First-principles data

Pd9AlIn2 in #71
functional: r2SCAN
lowest zone-center optical phonon frequency (negative if imaginary): 64.51 1/cm

EuRuAs in #129
functional: rVV10
mean atomic volume: 21 Å3/atom

Rb2SrMgH6 in #225
functional: r²SCAN shifted to the HSE06 gap
n∞: 1.73
ε_inf: 3.01
n(589 nm): 1.78
Abbe value: 22
threshold energy for direct absorption of 1 per micrometer: 4.33 eV
calculated absorption onset relative to the band gap: 0.39 eV

NaAlF4 in Cmcm
functional: r²SCAN, of the electrons alone, at long wavelengths
double refraction: 0.005
refractive index: 1.354

Sc12HfIn3 in #123
functional: r2SCAN
N(EF) with SOC: 0.72 per eV per atom

LaRhC2 in #9
functional: r2SCAN
⟨V_Bader⟩(La): 20.0 Å3
⟨V_Bader⟩(Rh): 18.5 Å3
⟨V_Bader⟩(C): 11.1 Å3

Zn2In2O5 in #160, (11-20) facet, 5.2 Å thick layer
functional: r2SCAN
surface EA: 4.4 eV

zinc-blende aluminum monophosphide in #216
functional: r²SCAN, Reuss's bound at 300 K
Reuss bulk modulus KR at room temperature (r2SCAN): 88.7 GPa
lab value: bulk modulus = 95 GPa

PdMnO2 in #166, in the PdCoO2 lattice
functional: r2SCAN
remark: without LO-TO splitting
highest-frequency Γ mode without LO–TO splitting: 705 1/cm

Sr2ZnO3 in Immm
functional: PBEsol
polycrystalline shear modulus in the Voigt-Reuss-Hill approximation: 51.02 GPa
Young's modulus (Voigt–Reuss–Hill average): 131.1 GPa
ν_VRH: 0.285
isotropic aggregate VP: 5.591 km s⁻¹
transverse acoustic velocity vT in polycrystalline form: 3.068 km s⁻¹
Debye temperature derived from elastic moduli: 415.3 K

C13H11BrO2 in #4
functional: r²SCAN+rVV10
second-order elastic constant C11: 23.2 GPa
second-order elastic constant C12: 6.2 GPa
second-order elastic constant C13: 12.8 GPa
second-order elastic constant C22: 18.6 GPa
second-order elastic constant C23: 6.7 GPa
second-order elastic constant C33: 37.5 GPa

Ga2MoO6 in P42/mnm
functional: r2SCAN
mean atomic volume: 10 Å3/atom